{"compound": "Zr3BeB5", "space_group": "P2/m", "method": "r²SCAN", "total spin moment [μB/formula unit]": 0.00}
{"compound": "Cs2NiBr5", "space_group": "P4/mmm", "method": "HISS", "total spin moment [μB/formula unit]": 0.00}
{"compound": "Mn3Ti3S8", "space_group": "R-3m", "method": "r²SCAN", "total spin moment [μB/formula unit]": 3.00}
{"compound": "KAsF6", "space_group": "Fm-3m", "method": "GGA-PBE", "total spin moment [μB/formula unit]": 0.00}
{"compound": "SiNCl", "space_group": "Pmmn", "method": "r2SCAN+D4", "total spin moment [μB/formula unit]": 0.00}
{"compound": "Ni2AlFe", "space_group": "P4/mmm", "method": "revPBE", "remark": "another spin order may be lower", "total spin moment [μB/formula unit]": 3.40}
{"compound": "KCu4S3", "space_group": "P4/mmm", "method": "HSEsol", "total spin moment [μB/formula unit]": 0.00}
{"compound": "ZnAl3O5", "space_group": "P3", "method": "r²SCAN", "total spin moment [μB/formula unit]": 0.00}
{"compound": "CaAuIn2", "space_group": "Cmcm", "method": "r2SCAN+rVV10", "total spin moment [μB/formula unit]": 0.00}
{"compound": "SrU2Se4", "space_group": "I-42d", "method": "GGA-PBE", "total spin moment [μB/formula unit]": 6.00}
{"compound": "La4Zn2O", "space_group": "I4/mmm", "method": "r²SCAN", "total spin moment [μB/formula unit]": 0.00}
{"compound": "V5RuFe4", "space_group": "P4/mmm", "method": "r²SCAN", "remark": "doubtful", "total spin moment [μB/formula unit]": 2.95}
{"compound": "MoCo3", "space_group": "Pmmn", "method": "PBEsol+SOC", "remark": "another spin order may be lower", "total spin moment [μB/formula unit]": 1.21}
{"compound": "AsF3", "space_group": "P212121", "method": "r2SCAN+rVV10", "total spin moment [μB/formula unit]": 0.00}
{"compound": "KLa2PaO6", "space_group": "P63/mmc", "method": "r²SCAN", "total spin moment [μB/formula unit]": 0.00}
{"compound": "rock-salt PbTe", "space_group": "Fm-3m", "method": "r2SCAN+rVV10", "total spin moment [μB/formula unit]": 0.00}
{"compound": "Ba8Ti3Nb4O24", "space_group": "P-3m1", "method": "r²SCAN", "total spin moment [μB/formula unit]": 0.00}
{"compound": "InSbF6", "space_group": "R-3", "method": "r2SCAN+rVV10", "total spin moment [μB/formula unit]": 0.00}
{"compound": "ZrBr", "space_group": "R-3m", "method": "vdW-DF3-opt2", "total spin moment [μB/formula unit]": 0.00}
{"compound": "Ta2Bi2O", "space_group": "P4/nmm", "method": "r2SCAN+rVV10", "total spin moment [μB/formula unit]": 0.00}
{"compound": "NiIrSe6", "space_group": "P-1", "method": "r²SCAN", "total spin moment [μB/formula unit]": 0.00}
{"compound": "CeCrF6", "space_group": "Fm-3m", "method": "r2SCAN+U", "remark": "the magnetic order is undecided", "total spin moment [μB/formula unit]": 0.00}
{"compound": "Ba6Zn2N", "space_group": "P21/c", "method": "r²SCAN", "total spin moment [μB/formula unit]": 0.95}
{"compound": "NaLuPd6O8", "space_group": "Pm-3", "method": "r²SCAN", "total spin moment [μB/formula unit]": 0.00}